First-principles data

r2SCAN run on ScZr2Ru3 in P4/mmm finished: E_above_hull = 8 meV atom⁻¹, cohesion energy = 6.44 eV per atom, density of states at the Fermi level = 0.30 per eV per atom, bare Sommerfeld coefficient = 4.26 mJ/(mol K²), density = 8.63 g/cm3
r2SCAN run on rhombohedral Ce3La4N8Y in R-3m finished: E_above_hull = 13 meV atom⁻¹, cohesion energy = 6.02 eV per atom, density of states at the Fermi level = 0.53 per eV per atom, bare Sommerfeld coefficient = 20.0 mJ/(mol K²), density = 7.15 g/cm3
r2SCAN+rVV10 run on Ge8Si12Te80 glass (at.%) (remark: a learned potential made the glass) finished: vibrational entropy (300 K) = 5.65 k_B per atom, E_ZPE = 22.5 meV atom⁻¹
r2SCAN, harmonic, at constant volume run on monoclinic Al18BIn17P36 in Pm, element: B finished: C_V(298 K) from r2SCAN harmonic phonons = 1541 J/(mol K)
r2SCAN run on orthorhombic Ir3Rh5 in Pmm2 finished: E_above_hull = 9 meV atom⁻¹, cohesion energy = 6.09 eV per atom, density of states at the Fermi level = 1.09 per eV per atom, bare Sommerfeld coefficient = 20.64 mJ/(mol K²), density = 16.29 g/cm3, energy of formation including the spin-orbit interaction = -0.025 eV per atom
r2SCAN run on orthorhombic Mg3N4W in Pmn21 finished: 50 K vibrational entropy = 5.6 J/(mol K), 100 K vibrational entropy = 24.8 J/(mol K), 200 K vibrational entropy = 76.0 J/(mol K), 298 K vibrational entropy = 125.6 J/(mol K), 600 K vibrational entropy = 239.2 J/(mol K), 1000 K vibrational entropy = 334.4 J/(mol K)
r2SCAN run on Bi2Ga2Al2O9 in Pbam finished: 50 K vibrational entropy = 22 J/(mol K), 100 K vibrational entropy = 74 J/(mol K), 200 K vibrational entropy = 184 J/(mol K), 298 K vibrational entropy = 284 J/(mol K), 600 K vibrational entropy = 502 J/(mol K), 1000 K vibrational entropy = 684 J/(mol K)
r2SCAN run on trigonal F6GaLiPd in P-31c finished: 50 K vibrational entropy = 11.7 J/(mol K), 100 K vibrational entropy = 47.7 J/(mol K), 200 K vibrational entropy = 128.7 J/(mol K), 298 K vibrational entropy = 197.1 J/(mol K), 600 K vibrational entropy = 339.3 J/(mol K), 1000 K vibrational entropy = 450.0 J/(mol K)
r2SCAN+rVV10 run on GaSe2 in P1 finished: 50 K vibrational entropy = 17.4 J/(mol K), 100 K vibrational entropy = 43.8 J/(mol K), 200 K vibrational entropy = 84.9 J/(mol K), 298 K vibrational entropy = 112.5 J/(mol K), 600 K vibrational entropy = 163.2 J/(mol K), 1000 K vibrational entropy = 201.0 J/(mol K)
PET-OMAD-S (machine-learned potential) run on Mg2AsN3 in Cmc21 finished: wavenumber of the lowest-lying optical phonon at the Brillouin zone centre (negative if imaginary) = 173.4 cm-1, linear CTE α_avg (300 K) = 4.197 ×10⁻⁶ K⁻¹, thermodynamic Grüneisen parameter γ_th at 300 K = 0.694, C_p(300 K) = 105.66 J/(mol K), entropy at 298.15 K = 89.40 J/(mol K)
r2SCAN run on Au8Al3 with zinc occupying 16 out of 32 gold sites and antimony occupying 2 out of 12 aluminum sites (remark: it fails the test of stability) finished: volume change relative to the constituent elements = 4.63 %, heat of formation = -0.1913 eV/atom, energy above competing phases = 0.0997 eV/atom
r2SCAN run on Ni2Rh2GeSi in P4mm finished: E_above_hull = 34 meV atom⁻¹, cohesion energy = 5.33 eV per atom, density of states at the Fermi level = 0.71 per eV per atom, bare Sommerfeld coefficient = 10.08 mJ/(mol K²), density = 9.38 g/cm3
PBEsol+DMFT run on orthorhombic Cu3Mo in Pmmm finished: γ = 7.696 mJ/(mol K²)
r2SCAN run on cubic Cr4InMgSe8 in F-43m finished: E_above_hull = 12 meV atom⁻¹, cohesion energy = 3.63 eV per atom, density of states at the Fermi level = 0.43 per eV per atom, bare Sommerfeld coefficient = 14.0 mJ/(mol K²), density = 5.13 g/cm3
PBEsol+DMFT run on trigonal Ni2Se3Sn in P-3m1 finished: γ = 11.124 mJ/(mol K²)
r2SCAN run on glassy Ni66Si27P7 (at.%) (remark: a learned potential made the glass; some cells are partly ordered) finished: density of states at the Fermi level = 0.43 per eV per atom, γ_band = 1.2 ×10⁻⁴ k_B/K per atom